With r2SCAN+rVV10 with HSE06 band edges, we obtain for cubic AlP(110) with a monoclinic Ag2SiS3(001) overlayer a VBM of Ag2SiS3 relative to AlP of -0.0189 eV and a CBM of Ag2SiS3 relative to AlP of 0.223 eV.

With r2SCAN+rVV10 with HSE06 band edges, we obtain for hexagonal Si3N4(0001) with a trigonal SrZn2As2(0001) overlayer a VBM of SrZn2As2 relative to Si3N4 of 0.44 eV and a CBM of SrZn2As2 relative to Si3N4 of -4.27 eV.

Calculations on Fd-3m ZnFe2O4(100) on Fm-3m GeTe(100) with r2SCAN+rVV10 with HSE06 band edges yield a VBM of ZnFe2O4 relative to GeTe of -2.07 eV and a CBM of ZnFe2O4 relative to GeTe of 0.53 eV.

With r2SCAN+rVV10 with HSE06 band edges, we obtain for cubic BaSnO3(110) with a rhombohedral NaErS2(10-14) overlayer (remark: 4f levels left out) a VBM of NaErS2 relative to BaSnO3 of 2.05 eV and a CBM of NaErS2 relative to BaSnO3 of 2.60 eV.

Calculations on tetragonal AlGaAs2(112) [zincblende (110)] with a tetragonal InGaAs2(100) [zincblende (110)] overlayer, coincidence cell 4 with HSE06 (remark: not checked against measurements) yield a VBM of InGaAs2 relative to AlGaAs2 of 0.39 eV and a CBM of InGaAs2 relative to AlGaAs2 of -0.79 eV.

Calculations on chalcopyrite ZnSnSb2(110) with a chalcopyrite AgInTe2(110) overlayer with HSE06 (remark: not checked against measurements) yield a VBM of AgInTe2 relative to ZnSnSb2 of -0.55 eV and a CBM of AgInTe2 relative to ZnSnSb2 of -0.11 eV.

With r2SCAN+rVV10 with HSE06 band edges, we obtain for cubic Ca3BiN(100) with a rock-salt NaH(100) overlayer a VBM of NaH relative to Ca3BiN of -3.16 eV and a CBM of NaH relative to Ca3BiN of 1.02 eV.

Calculations on rhombohedral Al2O3(01-12) with an α-Mg3Sb2(0001) overlayer, coincidence cell 3 with r2SCAN+rVV10 with HSE06 band edges yield a VBM of Mg3Sb2 relative to Al2O3 of 4.80 eV and a CBM of Mg3Sb2 relative to Al2O3 of -2.87 eV.

Calculations on Fm-3m PbSe(110) on R3m GeTe(11-20), fit 2 with r2SCAN+rVV10 with HSE06 band edges yield a VBM of PbSe relative to GeTe of -0.289 eV and a CBM of PbSe relative to GeTe of -0.684 eV.

With r2SCAN+rVV10 with HSE06 band edges, we obtain for Pmmn CrSBr(001) on Cmc21 Si2N2O(100), fit 2 a VBM of CrSBr relative to Si2N2O of 1.35 eV and a CBM of CrSBr relative to Si2N2O of -3.57 eV.

With r2SCAN+rVV10 with HSE06 band edges, we obtain for tetragonal AlInAs2(001) [zincblende (100)] with a cubic NaBr(100) overlayer a VBM of NaBr relative to AlInAs2 of -2.98 eV and a CBM of NaBr relative to AlInAs2 of 0.96 eV.

With r2SCAN+rVV10 with HSE06 band edges, we obtain for tetragonal LaCuOS(101) with a chalcopyrite AgAlTe2(110) overlayer a VBM of AgAlTe2 relative to LaCuOS of 0.558 eV and a CBM of AgAlTe2 relative to LaCuOS of -0.336 eV.

With r2SCAN+rVV10 with HSE06 band edges, we obtain for tetragonal Ba2TiSi2O8(100) with an orthorhombic CaTiO3(010) overlayer a VBM of CaTiO3 relative to Ba2TiSi2O8 of 1.15 eV and a CBM of CaTiO3 relative to Ba2TiSi2O8 of -0.787 eV.

Calculations on tetragonal HfO2(100) with a hexagonal AlN(11-20) overlayer with r2SCAN+rVV10 with HSE06 band edges yield a VBM of AlN relative to HfO2 of 1.35 eV and a CBM of AlN relative to HfO2 of 0.69 eV.

With r2SCAN+rVV10 with HSE06 band edges, we obtain for F-43m InAs(110) on Fm-3m NaI(100) a VBM of InAs relative to NaI of 1.56 eV and a CBM of InAs relative to NaI of -2.61 eV.

Calculations on orthorhombic MgTi2O5(001) with a cubic TiNiSn(110) overlayer with r2SCAN+rVV10 with HSE06 band edges yield a VBM of TiNiSn relative to MgTi2O5 of 3.56 eV and a CBM of TiNiSn relative to MgTi2O5 of -0.29 eV.

With r2SCAN+rVV10 with HSE06 band edges, we obtain for eulytite-type Bi4Ge3O12(100) with a cubic SrO(100) overlayer a VBM of SrO relative to Bi4Ge3O12 of 1.06 eV and a CBM of SrO relative to Bi4Ge3O12 of 1.26 eV.

Calculations on tetragonal GeO2(110) with a rhombohedral SrCN2(01-12) overlayer, coincidence cell 2 with r2SCAN+rVV10 with HSE06 band edges yield a VBM of SrCN2 relative to GeO2 of 1.71 eV and a CBM of SrCN2 relative to GeO2 of 2.37 eV.

With HSE06, we obtain for I-42d ZnGeAs2(110) on P-4m2 InGaP2(100) [zincblende (110)] (remark: not checked against measurements) a VBM of ZnGeAs2 relative to InGaP2 of 0.45 eV and a CBM of ZnGeAs2 relative to InGaP2 of -0.30 eV.

With r2SCAN+rVV10 with HSE06 band edges, we obtain for palmierite-type Sr3V2O8(01-12) with a rhombohedral CaPtF6(01-12) overlayer, coincidence cell 2 a VBM of CaPtF6 relative to Sr3V2O8 of -1.19 eV and a CBM of CaPtF6 relative to Sr3V2O8 of -1.77 eV.

Calculations on hexagonal WSe2(0001) with a tetragonal KrF2(101) overlayer, coincidence cell 2 with r2SCAN+rVV10 with HSE06 band edges yield a VBM of KrF2 relative to WSe2 of -4.02 eV and a CBM of KrF2 relative to WSe2 of -0.790 eV.

Calculations on orthorhombic CaTiO3(001) with a rhombohedral KPrO2(10-14) overlayer with r2SCAN+rVV10 with HSE06 band edges (remark: 4f levels left out) yield a VBM of KPrO2 relative to CaTiO3 of 0.271 eV and a CBM of KPrO2 relative to CaTiO3 of 1.37 eV.

Calculations on Pnma BaCu2S2(100) on Pm-3m BaSnO3(100) with r2SCAN+rVV10 with HSE06 band edges yield a VBM of BaCu2S2 relative to BaSnO3 of 3.02 eV and a CBM of BaCu2S2 relative to BaSnO3 of 2.47 eV.

With HSE06, we obtain for P-4m2 Si3Ge(112) [diamond structure (110)] on I-42d ZnSnP2(110), fit 3 (remark: not checked against measurements) a VBM of Si3Ge relative to ZnSnP2 of 0.32 eV and a CBM of Si3Ge relative to ZnSnP2 of -0.56 eV.